First-principles data

GGA-PBEsol predicts that tetragonal AgCuAl₂S₄ (space group I-4, tetragonal) has a volume of the unit cell of 309.0 Å³ and a number of atoms in the cell of 16.
GGA-PBEsol predicts that hexagonal Ta₂VC (space group P6₃/mmc, hexagonal) has a unit cell volume of 111.0 Å³ and a number of atoms in the cell of 8.
r²SCAN predicts that CrRh2Te4 (space group C2/m) has a cell volume V of 326.9 Å³, a number of formula units Z of 2 and a volume per atom of 23.35 Å³.
r2SCAN+rVV10 gives NbI3Cl2 (space group Imm2) a cell volume of 455.6 Å³ and a number of atoms in the cell of 12.